Simulation summary

According to M08-HX, Na5AgAs2S8 in Pm has a median energy of the optical transitions of 10.28 eV. According to r2SCAN+rVV10, monoclinic C14H10FNO2 in #4 has an electrons per atom (filled shells, C 2p) of 2.7, a band centre from the valence band top (filled shells, C 2p) of -5.36 eV, an electrons per atom (filled shells, H 1s) of 0.7, a band centre from the valence band top (filled shells, H 1s) of -6.01 eV, an electrons per atom (filled shells, O 2p) of 4.3 and a band centre from the valence band top (filled shells, O 2p) of -3.83 eV. According to r2SCAN meta-GGA, cubic PbBi2ThSi3O12 in #198 has a net magnetic moment of 0.00 μB per atom. At the r2SCAN meta-GGA level, orthorhombic Mg2Cd3S4Se in #44 ((001)-plane biaxial strain: -0.75%) shows a lowest optical phonon at the zone centre (negative if imaginary) of 40.38 cm⁻¹, a mean electronic relative permittivity of 4.831 and a long-wavelength refractive index (mean over directions) of 2.198. At the HSE06 hybrid DFT level, orthorhombic NaAg3Si2O6 in #29 shows a computed band gap of 2.44 eV. At the HSE06 hybrid DFT level, monoclinic tungsten trioxide in #14 shows a computed band gap of 2.93 eV. As measured, WO3 (P21/c) has a band gap of 2.6 eV (n-type). According to HSE06+D3, rhombohedral CGa4F6O in #160 (pressure: 1 GPa) has a computed band gap of 4.23 eV. At the r2SCAN meta-GGA level, tetragonal Ni9Ga2Ge in #123 shows an electrons per atom (filled shells, Ge 4s) of 1.5, a band centre from the Fermi level (filled shells, Ge 4s) of -9.69 eV, an electrons per atom (filled shells, Ge 4p) of 3.0 and a band centre from the Fermi level (filled shells, Ge 4p) of -4.95 eV. At the r2SCAN meta-GGA level, a (100) film of CaMgSb2 (about 9 Å thick ({100} on the underlying tetragonal axes), with Zn for the outermost Mg) shows a computed smallest direct gap of 0.374 eV. At the r2SCAN meta-GGA level, hexagonal MgNi2Sn in #194 shows an electrons per atom (filled shells, Ni 3d) of 9.0, a band centre from the Fermi level (filled shells, Ni 3d) of -1.68 eV, an electrons per atom (filled shells, Sn 5s) of 1.6, a band centre from the Fermi level (filled shells, Sn 5s) of -8.12 eV, an electrons per atom (filled shells, Sn 5p) of 3.3 and a band centre from the Fermi level (filled shells, Sn 5p) of -3.69 eV. At the r2SCAN meta-GGA level, monoclinic TlNi3O6 in #12 shows a shortest distance between two atoms of 1.879 Å. At the r2SCAN+rVV10 level, triclinic C15H9BrCl2O in #2 shows a formation energy of -0.05 eV per atom. According to HSE06 hybrid DFT, monoclinic CsUBr5 in #15 has a computed band gap of 3.18 eV. According to r2SCAN meta-GGA, orthorhombic yttrium monoxide in #59 has a mean Bader charge (Y) of 1.58 e and a mean Bader charge (O) of -1.53 e. At the r2SCAN+rVV10 level, CdIn2SnBr6 in P4mm shows a band centre from the valence band top (filled shells, Sn 5s) of -5.63 eV, an electrons per atom (filled shells, Sn 5p) of 1.5, an electrons per atom (filled shells, Br 4p) of 5.5 and a band centre from the valence band top (filled shells, Br 4p) of -3.02 eV. According to DFT (PBEsol), cubic Co2MnIn in #225 has a lowest optical phonon at the zone centre (negative if imaginary) of 202.5 cm⁻¹.